## tetrataenite (NiFe), lead substituting for iron, 1 out of 16
r2SCAN results
average DOS within approximately ±0.4 eV of the Fermi level: 0.619 states/eV per atom
spin polarization near E_F: -52.29 %
max. atomic spin moment m_s: 3.055 μB

## Nb3Ge [Cmcm]
HSE06 results
average DOS within approximately ±0.4 eV of the Fermi level: 0.490 states/eV per atom

## Ca4Zn3CdSi4 [Imm2]
vdW-DF-C09 results
average DOS within approximately ±0.4 eV of the Fermi level: 0.268 states/eV per atom

## ZrTi5C6 [P4/mmm], boron substituting for carbon (site 3 of 4), 1 out of 24
MGGAC results
average DOS within approximately ±0.4 eV of the Fermi level: 0.143 states/eV per atom

## Ta2S [P4/nmm]
rVV10 results
average DOS within approximately ±0.4 eV of the Fermi level: 0.576 states/eV per atom

## Ca4Sn6AlZn [P1]
optB88-vdW results
average DOS within approximately ±0.4 eV of the Fermi level: 0.476 states/eV per atom

## La5Co2Te [Fmmm], selenium substituting for tellurium, 1 out of 4
LDA results
average DOS within approximately ±0.4 eV of the Fermi level: 1.027 states/eV per atom

## Sc2Ru3Sn [P-3m1], Ag substituting for Ru (next to 6 Sc and 2 Sn), 1 in 18
HSE06 results
average DOS within approximately ±0.4 eV of the Fermi level: 0.375 states/eV per atom

## Zr2Nb4Mo2Si3Ge [C2]
r2SCAN results
average DOS within approximately ±0.4 eV of the Fermi level: 0.679 states/eV per atom

## BaMg2Pt [Cmcm]
optB86b-vdW results
average DOS within approximately ±0.4 eV of the Fermi level: 0.544 states/eV per atom

## Zr3InC [Pm-3m], niobium substituting for zirconium, x_Nb = 8.33%
TM results
remark: doubtful: the cells may differ in a second way, such as a distortion that only some of them made, so their differences needn't come from the stated change
average DOS within approximately ±0.4 eV of the Fermi level: 0.566 states/eV per atom

## HfNi4Ag [F-43m]
r2SCAN results
average DOS within approximately ±0.4 eV of the Fermi level: 0.702 states/eV per atom

## Ta2Co3Sn [P6_3/mmc]
vdW-DF3-opt2 results
average DOS within approximately ±0.4 eV of the Fermi level: 1.221 states/eV per atom

## Ca2RhPdZn [Cm]
HSE06 results
average DOS within approximately ±0.4 eV of the Fermi level: 0.307 states/eV per atom

## Ba2AuCu3As4 [C222]
rev-vdW-DF2 results
average DOS within approximately ±0.4 eV of the Fermi level: 0.367 states/eV per atom

## Ti2NbAl9 [I4/mmm], scandium substituting for titanium, 1 out of 8
r²SCAN+SOC results
average DOS within approximately ±0.4 eV of the Fermi level: 0.349 states/eV per atom

## Ba4SrB3N6 [Im-3m]
WC results
average DOS within approximately ±0.4 eV of the Fermi level: 0.466 states/eV per atom

## Hf2GaC [R-3m]
rMS-RPBEl results
average DOS within approximately ±0.4 eV of the Fermi level: 0.290 states/eV per atom

## Ag4Fe2Sn2Se7S [Pm], at a pressure of 4 GPa
PBEsol results
remark: doubtful: this method may have relaxed the cell to another structure than the given one
average DOS within approximately ±0.4 eV of the Fermi level: 0.391 states/eV per atom
max. atomic spin moment m_s: 2.907 μB

## Ag2ClF2 [Fddd], tellurium substituting for chlorine, 1 out of 6
LDA results
average DOS within approximately ±0.4 eV of the Fermi level: 0.515 states/eV per atom

## AuAg14Zn [Amm2]
AM05 results
average DOS within approximately ±0.4 eV of the Fermi level: 0.250 states/eV per atom

## Hf3C2Si [P6_3/mmc], germanium substituting for silicon, x_Ge = 25%
LDA results
average DOS within approximately ±0.4 eV of the Fermi level: 0.248 states/eV per atom

## Hf2BTe [R-3m], neutral tellurium vacancy, supercell of 28 atoms
r²SCAN+SOC results
average DOS within approximately ±0.4 eV of the Fermi level: 0.388 states/eV per atom

## RuRh7Pt4 [P-3m1]
WC results
average DOS within approximately ±0.4 eV of the Fermi level: 1.438 states/eV per atom

## Hf3In5 [Cmmm]
HSE06 results
average DOS within approximately ±0.4 eV of the Fermi level: 0.426 states/eV per atom

## Sc2InS [R-3m], chlorine substituting for sulfur, 1 out of 7
PBEsol results
average DOS within approximately ±0.4 eV of the Fermi level: 0.487 states/eV per atom

## Ta2WCN2 [P1], neutral tungsten vacancy, supercell of 36 atoms
HSE06 results
average DOS within approximately ±0.4 eV of the Fermi level: 0.165 states/eV per atom

## La2Pd3AgP4 [P-4m2], As substituting for P (site 3 of 3), 12.5% As
HISS results
average DOS within approximately ±0.4 eV of the Fermi level: 0.233 states/eV per atom

## InPb [Fddd]
PBEsol+D3(BJ) results
average DOS within approximately ±0.4 eV of the Fermi level: 0.487 states/eV per atom

## Mg4Au3Cu [R-3m], neutral copper vacancy, supercell of 32 atoms
PBEsol results
average DOS within approximately ±0.4 eV of the Fermi level: 0.284 states/eV per atom

## Ba2DyNbO6 [Fm-3m], Cl substituting for O, 8.33% Cl
PBEsol results
average DOS within approximately ±0.4 eV of the Fermi level: 0.613 states/eV per atom
spin polarization near E_F: -81.82 %
net μ_spin per cell: 9.035 μB
max. atomic spin moment m_s: 4.630 μB

## Ca3Mg7In4 [P-1]
r2SCAN results
average DOS within approximately ±0.4 eV of the Fermi level: 0.436 states/eV per atom